r2SCAN predicts that Ba2MgRh4Sb3 [P-4m2] has a hull distance of 79 meV per atom, an atomization energy per atom of 4.25 eV per atom, a DOS at E_F of 0.70 per eV per atom, an unrenormalized Sommerfeld coefficient γ_0 of 16.6 mJ/(mol K²), a crystallographic density D_x of 7.85 g/cm³ and a formation energy per atom including spin-orbit coupling of -0.732 eV per atom.
r2SCAN+rVV10 predicts that BaSe8Ti4 [R-3m] has a hull distance of 22 meV per atom, an atomization energy per atom of 4.84 eV per atom, a DOS at E_F of 0.55 per eV per atom, an unrenormalized Sommerfeld coefficient γ_0 of 16.9 mJ/(mol K²) and a crystallographic density D_x of 4.54 g/cm³.
r2SCAN gives Y2AlSi2 [P4/mbm] a hull distance of 9 meV per atom, an atomization energy per atom of 5.00 eV per atom, a DOS at E_F of 0.28 per eV per atom, an unrenormalized Sommerfeld coefficient γ_0 of 3.35 mJ/(mol K²) and a crystallographic density D_x of 4.28 g/cm³.
r2SCAN+rVV10 predicts that AuBiCa [R3m] has a hull distance of 82 meV per atom, an atomization energy per atom of 3.57 eV per atom, a DOS at E_F of 0.21 per eV per atom, an unrenormalized Sommerfeld coefficient γ_0 of 1.50 mJ/(mol K²), a crystallographic density D_x of 9.13 g/cm³ and a formation energy per atom including spin-orbit coupling of -0.696 eV per atom.
r2SCAN predicts that BaCaPd4Sn2 [P-6m2] has a hull distance of 34 meV per atom, an atomization energy per atom of 4.11 eV per atom, a DOS at E_F of 0.54 per eV per atom, an unrenormalized Sommerfeld coefficient γ_0 of 10.16 mJ/(mol K²), a crystallographic density D_x of 7.40 g/cm³ and a formation energy per atom including spin-orbit coupling of -0.724 eV per atom.
r2SCAN gives Au8Pd2Sn [C2/m] a hull distance of 87 meV per atom, an atomization energy per atom of 3.59 eV per atom, a DOS at E_F of 0.34 per eV per atom, an unrenormalized Sommerfeld coefficient γ_0 of 8.9 mJ/(mol K²), a crystallographic density D_x of 16.49 g/cm³ and a formation energy per atom including spin-orbit coupling of -0.055 eV per atom.
r2SCAN gives Sb4V5 [I4/m] a hull distance of 65 meV per atom, an atomization energy per atom of 3.94 eV per atom, a DOS at E_F of 0.31 per eV per atom, an unrenormalized Sommerfeld coefficient γ_0 of 6.48 mJ/(mol K²), a crystallographic density D_x of 6.68 g/cm³ and a formation energy per atom including spin-orbit coupling of -0.209 eV per atom.
r2SCAN gives AlCuHfPd [P-6m2] a hull distance of 22 meV per atom, an atomization energy per atom of 5.08 eV per atom, a DOS at E_F of 0.53 per eV per atom, an unrenormalized Sommerfeld coefficient γ_0 of 5.00 mJ/(mol K²), a crystallographic density D_x of 9.76 g/cm³ and a formation energy per atom including spin-orbit coupling of -0.594 eV per atom.
r2SCAN predicts that Ge4Mn4Y3 [Immm] has a hull distance of 0.0 meV per atom, an atomization energy per atom of 4.37 eV per atom, a DOS at E_F of 0.55 per eV per atom, an unrenormalized Sommerfeld coefficient γ_0 of 14.4 mJ/(mol K²) and a crystallographic density D_x of 6.19 g/cm³.
r2SCAN predicts that Ti3Ni3Pt2 [Pmmm] has a hull distance of 83 meV per atom, an atomization energy per atom of 5.57 eV per atom, a DOS at E_F of 0.61 per eV per atom, an unrenormalized Sommerfeld coefficient γ_0 of 11.52 mJ/(mol K²), a crystallographic density D_x of 10.88 g/cm³ and a formation energy per atom including spin-orbit coupling of -0.650 eV per atom.
r2SCAN gives Ba2MgZn [P4/mmm] a hull distance of 35 meV per atom, an atomization energy per atom of 1.92 eV per atom, a DOS at E_F of 0.72 per eV per atom, an unrenormalized Sommerfeld coefficient γ_0 of 6.76 mJ/(mol K²) and a crystallographic density D_x of 4.02 g/cm³.
r2SCAN+rVV10 gives CuTe3Y4 [Cmmm] a hull distance of 50 meV per atom, an atomization energy per atom of 4.85 eV per atom, a DOS at E_F of 0.71 per eV per atom, an unrenormalized Sommerfeld coefficient γ_0 of 13.36 mJ/(mol K²), a crystallographic density D_x of 6.00 g/cm³ and a formation energy per atom including spin-orbit coupling of -1.212 eV per atom.
r2SCAN gives Ca2PtSn [P21/m] a hull distance of 112 meV per atom, an atomization energy per atom of 4.09 eV per atom, a DOS at E_F of 0.36 per eV per atom, an unrenormalized Sommerfeld coefficient γ_0 of 3.36 mJ/(mol K²), a crystallographic density D_x of 5.99 g/cm³ and a formation energy per atom including spin-orbit coupling of -0.791 eV per atom.
r2SCAN predicts that Ca2GeRhSn [C2/m] has a hull distance of 35 meV per atom, an atomization energy per atom of 4.13 eV per atom, a DOS at E_F of 0.38 per eV per atom, an unrenormalized Sommerfeld coefficient γ_0 of 4.45 mJ/(mol K²), a crystallographic density D_x of 5.29 g/cm³ and a formation energy per atom including spin-orbit coupling of -0.779 eV per atom.
r2SCAN gives Au2In2Mg5Rh [P4/mbm] a hull distance of 94 meV per atom, an atomization energy per atom of 2.94 eV per atom, a DOS at E_F of 0.35 per eV per atom, an unrenormalized Sommerfeld coefficient γ_0 of 8.2 mJ/(mol K²), a crystallographic density D_x of 7.06 g/cm³ and a formation energy per atom including spin-orbit coupling of -0.386 eV per atom.
r2SCAN gives ScZn5 [C2/m] a hull distance of 39 meV per atom, an atomization energy per atom of 2.14 eV per atom, a DOS at E_F of 0.33 per eV per atom, an unrenormalized Sommerfeld coefficient γ_0 of 4.68 mJ/(mol K²) and a crystallographic density D_x of 6.55 g/cm³.
r2SCAN+rVV10 predicts that VS2 (vanadium(IV) sulfide) [C2/m] has a hull distance of 34 meV per atom, an atomization energy per atom of 4.73 eV per atom, a DOS at E_F of 0.15 per eV per atom, an unrenormalized Sommerfeld coefficient γ_0 of 1.05 mJ/(mol K²) and a crystallographic density D_x of 3.52 g/cm³.
r2SCAN gives AsBa2PPd6 [R-3m] a hull distance of 28 meV per atom, an atomization energy per atom of 4.27 eV per atom, a DOS at E_F of 0.50 per eV per atom, an unrenormalized Sommerfeld coefficient γ_0 of 11.8 mJ/(mol K²) and a crystallographic density D_x of 8.06 g/cm³.
r2SCAN predicts that Ni6PZn [R-3m] has a hull distance of 95 meV per atom, an atomization energy per atom of 4.29 eV per atom, a DOS at E_F of 0.73 per eV per atom, an unrenormalized Sommerfeld coefficient γ_0 of 13.76 mJ/(mol K²) and a crystallographic density D_x of 8.64 g/cm³.
r2SCAN predicts that Mo5Ta6Ti [Cmmm] has a hull distance of 19 meV per atom, an atomization energy per atom of 6.87 eV per atom, a DOS at E_F of 0.91 per eV per atom, an unrenormalized Sommerfeld coefficient γ_0 of 25.8 mJ/(mol K²), a crystallographic density D_x of 13.32 g/cm³ and a formation energy per atom including spin-orbit coupling of -0.162 eV per atom.
r2SCAN predicts that Pd9Sn2V [P4/mmm] has a hull distance of 3 meV per atom, an atomization energy per atom of 4.43 eV per atom, a DOS at E_F of 0.29 per eV per atom, an unrenormalized Sommerfeld coefficient γ_0 of 8.3 mJ/(mol K²), a crystallographic density D_x of 11.1 g/cm³ and a formation energy per atom including spin-orbit coupling of -0.419 eV per atom.
r2SCAN predicts that AsBiPd4 [P21/m] has a hull distance of 83 meV per atom, an atomization energy per atom of 3.85 eV per atom, a DOS at E_F of 0.44 per eV per atom, an unrenormalized Sommerfeld coefficient γ_0 of 6.30 mJ/(mol K²), a crystallographic density D_x of 11.3 g/cm³ and a formation energy per atom including spin-orbit coupling of -0.228 eV per atom.
r2SCAN gives ScZn2 [Imma] a hull distance of 0.0 meV per atom, an atomization energy per atom of 2.73 eV per atom, a DOS at E_F of 0.49 per eV per atom, an unrenormalized Sommerfeld coefficient γ_0 of 3.48 mJ/(mol K²) and a crystallographic density D_x of 5.68 g/cm³.
r2SCAN predicts that Fe2Ta3V [P4/mmm] has a hull distance of 60 meV per atom, an atomization energy per atom of 6.36 eV per atom, a DOS at E_F of 0.58 per eV per atom, an unrenormalized Sommerfeld coefficient γ_0 of 8.22 mJ/(mol K²), a crystallographic density D_x of 13.19 g/cm³ and a formation energy per atom including spin-orbit coupling of -0.061 eV per atom.
r2SCAN gives Mn2Ni3Pd3 [Pmmm] a hull distance of 74 meV per atom, an atomization energy per atom of 4.33 eV per atom, a DOS at E_F of 0.57 per eV per atom, an unrenormalized Sommerfeld coefficient γ_0 of 10.72 mJ/(mol K²) and a crystallographic density D_x of 9.58 g/cm³.
r2SCAN predicts that AgCrPd6 [P4/mmm] has a hull distance of 5 meV per atom, an atomization energy per atom of 3.97 eV per atom, a DOS at E_F of 1.20 per eV per atom, an unrenormalized Sommerfeld coefficient γ_0 of 22.64 mJ/(mol K²) and a crystallographic density D_x of 10.99 g/cm³.
r2SCAN gives Al2GeLa8 [C2/m] a hull distance of 60 meV per atom, an atomization energy per atom of 4.20 eV per atom, a DOS at E_F of 0.84 per eV per atom, an unrenormalized Sommerfeld coefficient γ_0 of 21.9 mJ/(mol K²) and a crystallographic density D_x of 5.98 g/cm³.
r2SCAN predicts that Al16Pt9Sr2 [Immm] has a hull distance of 0.0 meV per atom, an atomization energy per atom of 5.16 eV per atom, a DOS at E_F of 0.32 per eV per atom, an unrenormalized Sommerfeld coefficient γ_0 of 20.2 mJ/(mol K²), a crystallographic density D_x of 8.54 g/cm³ and a formation energy per atom including spin-orbit coupling of -0.997 eV per atom.
r2SCAN predicts that Cu2GaSr [R-3m] has a hull distance of 0.0 meV per atom, an atomization energy per atom of 3.38 eV per atom, a DOS at E_F of 0.45 per eV per atom, an unrenormalized Sommerfeld coefficient γ_0 of 4.28 mJ/(mol K²) and a crystallographic density D_x of 5.70 g/cm³.
r2SCAN gives In6LaSc [P4/mmm] a hull distance of 7 meV per atom, an atomization energy per atom of 3.28 eV per atom, a DOS at E_F of 0.52 per eV per atom, an unrenormalized Sommerfeld coefficient γ_0 of 9.76 mJ/(mol K²) and a crystallographic density D_x of 7.28 g/cm³.
r2SCAN+rVV10 gives GeILa [P-3m1] a hull distance of 9 meV per atom, an atomization energy per atom of 4.54 eV per atom, a DOS at E_F of 0.36 per eV per atom, an unrenormalized Sommerfeld coefficient γ_0 of 2.58 mJ/(mol K²), a crystallographic density D_x of 5.78 g/cm³ and a formation energy per atom including spin-orbit coupling of -1.282 eV per atom.
r2SCAN gives TiCoNiIn [F-43m] a hull distance of 10 meV per atom, an atomization energy per atom of 4.45 eV per atom, a DOS at E_F of 0.26 per eV per atom, an unrenormalized Sommerfeld coefficient γ_0 of 2.48 mJ/(mol K²) and a crystallographic density D_x of 8.24 g/cm³.